DFT results

compound, symmetry, functional, remark, result
SrCuSi, P213, DFT (r2SCAN), -, magnetic moment 0.00 μB/formula unit
ErFe2Si2, I4/mmm, DFT (r2SCAN), -, magnetic moment per formula unit 4.57 μB
Cu₂In₄Se₇, C2, r2SCAN+rVV10, -, net magnetic moment 0.00 μB per formula unit
ScBS₃, Pnma, DFT (r2SCAN), -, net magnetic moment 0.00 μB per formula unit
CoGe, Pm-3m, MS2, -, total spin moment 0.89 μB/formula unit
RaAmF₅, C2/c, DFT (r2SCAN), -, net moment per formula unit 0.00 μB
MgIn₂S₄, C2/m, r2SCAN+rVV10, -, total spin moment 0.00 μB/formula unit
SnV₃O₉, Cc, r2SCAN+U, the magnetic order is undecided, net magnetisation 1.00 μB per formula unit
UPt₂Si₂, P4/nmm, DFT (r2SCAN), -, net moment per formula unit 0.00 μB
MnGeCl₄, C2/m, r2SCAN+rVV10, other calculations of this phase find no net moment, net moment 5.00 μB/formula unit
C15 ZrMn2, Fd-3m, PW91, -, total spin moment 1.49 μB per formula unit
Ca2MnO4, Cmce, r2SCAN+U, -, total spin moment per formula unit 0.00 μB
Sc₂Os₃Al, P6₃/mmc, DFT (LDA), -, total magnetic moment 0.00 μB per formula unit
Ba₂SbH, R-3m, r2SCAN+rVV10, -, magnetic moment per formula unit 0.00 μB
Ni₆CuAl, P4/mmm, DFT (PBEsol), -, net magnetisation per formula unit 2.07 μ_B
Ge₃Si₄P₂S₃, C222, r2SCAN+rVV10, -, total magnetic moment 0.00 μB per formula unit